Within SevenNet-0 (machine-learned potential), titanium(III) oxide in Pbcn, orthorhombic is found to have a cell volume V of 206.7 Å³, a number of atoms in the cell of 20 and a volume per atom of 10.34 Å³. Within GGA-PBEsol, Sc4TaGe3 in I4/mcm, tetragonal is found to have a cell volume V (Z = 4) of 589.8 Å³ and a volume per atom of 18.43 Å³. Within r2SCAN+rVV10, bismuth arsenate in P21/m, monoclinic is found to have a unit-cell volume (Z = 2) of 173.3 Å³. RbCaH2F in P4/mmm, tetragonal was studied in HSE, where its unit cell volume equals 91.50 Å³, its number of formula units Z equals 1 and its volume per atom equals 18.30 Å³. Within HSE, CuZnHgBTe4 in I-4 is found to have a volume of the conventional unit cell (16 atoms) of 421.6 Å³. AlB5N6 in Amm2, orthorhombic was studied in GFN1-xTB (tight binding) (remark: doubtful: it relaxed to a cell whose proportions differ from the given one's by over 8%), where its unit cell volume (Z = 2) equals 262.5 Å³. ScZr4Co5 in P4/mmm was studied in r²SCAN, where its unit cell volume (10 atoms) equals 163.7 Å³. Within HSE, K3Ac2Ta3O12 in R-3, rhombohedral is found to have a volume of the conventional unit cell (hexagonal axes) of 855.0 Å³ and a number of atoms in the cell of 60. Within MACE-MPA-0 (machine-learned potential), HfTiV2O8 in P1, triclinic is found to have a unit cell volume (12 atoms) of 131.8 Å³ and a volume per atom of 10.98 Å³. Al3SiCP2N in P1, triclinic was studied in r²SCAN, where its volume of the unit cell equals 236.5 Å³, its number of formula units Z equals 2 and its volume per atom equals 14.78 Å³. Within GGA-PBEsol, Mg6MnO8 in Fm-3m, cubic is found to have a cell volume (60 atoms) of 587.2 Å³. potassium tetrafluorogallate in P4/mmm, tetragonal was studied in r²SCAN, where its unit-cell volume equals 89.88 Å³, its number of formula units Z equals 1 and its volume per atom equals 14.98 Å³. LaLu5Bi2O6 in Cm, monoclinic was studied in HSE, where its unit cell volume equals 518.5 Å³ and its number of atoms in the cell equals 28. EuCr2O4 in P21/m, monoclinic was studied in r2SCAN+U, where its conventional cell volume (Z = 2) equals 173.7 Å³. Within WC, WVN2 in P3m1, trigonal is found to have a volume of the conventional unit cell (4 atoms) of 44.69 Å³. SrCaSi4 in P-3m1, trigonal was studied in PET-OMat-S (machine-learned potential), where its unit cell volume equals 134.9 Å³ and its number of formula units Z equals 1. Al4SnSiSe2 in I-4, tetragonal was studied in GGA-PBEsol, where its cell volume (16 atoms) equals 398.8 Å³ and its volume per atom equals 24.93 Å³. Within rev-vdW-DF2, Ta2MoTe6 in P-6m2, hexagonal is found to have a unit cell volume of 244.9 Å³, a number of formula units Z of 1 and a volume per atom of 27.21 Å³. Cs2SbF6 in Fm-3m, cubic was studied in GGA-PBEsol, where its volume of the conventional unit cell equals 777.5 Å³ and its number of formula units Z equals 4. Within PET-MAD-S 1.6 (machine-learned potential), RbMgSb in P4/nmm, tetragonal is found to have a cell volume of 202.8 Å³, a number of atoms in the cell of 6 and a volume per atom of 33.81 Å³. Within r²SCAN, PbGeF6 in R-3, rhombohedral is found to have a volume of the conventional unit cell (hexagonal axes) of 355.0 Å³ and a number of formula units Z of 3. Within DFT-LDA, In2AlGaPAs3 in Cm, monoclinic is found to have a volume of the unit cell of 385.3 Å³ and a number of formula units Z of 2. HfMnSn2 in Pbam, orthorhombic was studied in r²SCAN, where its unit cell volume equals 964.8 Å³, its number of atoms in the cell equals 48 and its volume per atom equals 20.10 Å³. MnGa35N36 in Cm, monoclinic was studied in r²SCAN, where its volume of the conventional unit cell (Z = 2) equals 1640 Å³. Within DFT-LDA, thallium(I) iodate in R3m, rhombohedral is found to have a unit cell volume (hexagonal axes, Z = 3) of 246.1 Å³ and a volume per atom of 16.41 Å³. Within GGA-PBEsol, SrHgO2 in R-3m is found to have a unit-cell volume (hexagonal axes, Z = 3) of 238.6 Å³. Within r2SCAN+SOC, YZn5 in P6/mmm is found to have a unit-cell volume (Z = 1) of 99.26 Å³ and a volume per atom of 16.54 Å³. Within r²SCAN, SrCaNi2Zn in Imm2 is found to have a unit-cell volume of 204.4 Å³ and a number of formula units Z of 2. Dy6MgSc2HfSe11S3 in P2/m, monoclinic was studied in r2SCAN+rVV10, where its conventional cell volume equals 557.0 Å³ and its number of atoms in the cell equals 24. PbPt2O6 in C2/c was studied in r²SCAN, where its cell volume V (Z = 4) equals 488.5 Å³. Within GGA-PBEsol, Cs3NaI4 in Pm-3m, cubic is found to have a unit cell volume of 414.8 Å³ and a number of formula units Z of 1. Within optB88-vdW, silica in Cc, monoclinic is found to have a unit cell volume (Z = 8) of 329.8 Å³.